DFT results

According to mBEEF, tetragonal Ru2PtNiAl4 (P4mm, tetragonal) has a volume of the unit cell (Z = 1) of 103.6 Å³ and a volume per atom of 12.94 Å³.
According to HSE06, tetragonal NbRu5PtAl5 (I-4m2, tetragonal) has a cell volume of 327.4 Å³ and a number of atoms in the cell of 24.
According to PBEsol, monoclinic ordered Ba1.5Sr0.5HgBi2 (Cm, monoclinic) has a cell volume (20 atoms) of 752.8 Å³.
At the PBEsol level, hexagonal LiBeAs (P6_3mc, hexagonal) shows a volume of the conventional unit cell of 78.78 Å³ and a number of atoms in the cell of 6.
According to LDA, In2GaAl3Sb6 (Cm) has a unit-cell volume (24 atoms) of 723.7 Å³.
At the PBEsol level, CaCuSn (P4/nmm) shows a unit cell volume (6 atoms) of 135.4 Å³.
At the r2SCAN+rVV10 level, monoclinic VNi5 (C2/m, monoclinic) shows a volume of the conventional unit cell (Z = 2) of 127.1 Å³.
According to LDA, orthorhombic SnTiO2S (Pmm2, orthorhombic) has a conventional cell volume (5 atoms) of 73.72 Å³.
At the r2SCANh level, tetragonal Sr4GeTe2 (I-42d, tetragonal) shows a conventional cell volume of 967.4 Å³ and a number of formula units Z of 4.
According to r²SCAN, NaHgAs (P63mc) has a unit-cell volume (6 atoms) of 135.0 Å³.
At the PET-OMat-S (machine-learned potential) level, CsHgN3O6 (R3) shows a unit-cell volume (hexagonal axes, 33 atoms) of 554.8 Å³.
According to r²SCAN, tetragonal aluminium fluoride (P4/nmm, tetragonal) has a conventional cell volume (Z = 16) of 747.5 Å³.
According to PBEsol, orthorhombic Sc2GaN3 (Immm, orthorhombic) has a unit cell volume of 128.1 Å³ and a number of atoms in the cell of 12.
At the PBEsol level, orthorhombic ordered Ta0.5Nb0.5P (Imm2, orthorhombic) shows a volume of the conventional unit cell of 124.0 Å³ and a number of atoms in the cell of 8.
At the HSE06 level, monoclinic Ba4Mg3ZnAl2 (Cm, monoclinic) shows a cell volume of 686.8 Å³, a number of formula units Z of 2 and a volume per atom of 34.34 Å³.
At the r²SCAN level, triclinic FeCoPt6Cu8 (P-1, triclinic) shows a unit-cell volume (Z = 1) of 211.5 Å³.